## Cs$_2$PbSbH (space group P2$_1$/m, monoclinic)
r²SCAN results
shortest distance between two atoms: 1.932 Å

## MgZn3SeTe3 (space group Cm)
HSE06 results
shortest distance between two atoms: 2.508 Å